Y$_4$MgS$_2$ [Cmcm] | r2SCAN | degree of elongation of the equilibrium particle shape: 1.12 | flatness of the Wulff construction: 1.065 | fraction of the Wulff shape covered by the predominant {hkl} family: 51 % | average surface energy of the equilibrium crystal shape: 0.92 J/m^2 | energy of formation for a particle 5 nanometres in size: -1.118 eV/atom | sphericity Ψ of the equilibrium particle shape: 0.90
Fe$_5$Ge$_2$B [I4/mcm] | r2SCAN | degree of elongation of the equilibrium particle shape: 1 | flatness of the Wulff construction: 1.09 | fraction of the Wulff shape covered by the predominant {hkl} family: 42 % | average surface energy of the equilibrium crystal shape: 1.33 J/m^2 | energy of formation for a particle 5 nanometres in size: 0.102 eV/atom | sphericity Ψ of the equilibrium particle shape: 0.97
ScMn$_2$Al$_5$ [I4/mmm] | r2SCAN | degree of elongation of the equilibrium particle shape: 1 | flatness of the Wulff construction: 1.04 | average surface energy of the equilibrium crystal shape: 1.564 J/m^2 | energy of formation for a particle 5 nanometres in size: -0.195 eV/atom
Ti$_2$PdCu$_2$ [P4/nmm] | r2SCAN | degree of elongation of the equilibrium particle shape: 1.07 | flatness of the Wulff construction: 1 | fraction of the Wulff shape covered by the predominant {hkl} family: 31.6 % | average surface energy of the equilibrium crystal shape: 2.04 J/m^2 | energy of formation for a particle 5 nanometres in size: -0.088 eV/atom | sphericity Ψ of the equilibrium particle shape: 0.95
In$_4$SbSe$_3$ [I4/mmm] | r2SCAN+rVV10 | degree of elongation of the equilibrium particle shape: 1.01 | flatness of the Wulff construction: 1 | fraction of the Wulff shape covered by the predominant {hkl} family: 54 % | average surface energy of the equilibrium crystal shape: 0.44 J/m^2 | energy of formation for a particle 5 nanometres in size: -0.387 eV/atom | sphericity Ψ of the equilibrium particle shape: 0.93